[r²SCAN+rVV10] Ga2AlTe3 [No. 12]: electron effective mass = 0.45 m_e
[HSE06] Ba7Zr(BO3)6 [No. 148]: calculated band gap = 5.74 eV